[r2SCAN] Sc3Au2CuZn3 (#189), (10-10) surface plane, 18.2 Å film: WF = 3.6 eV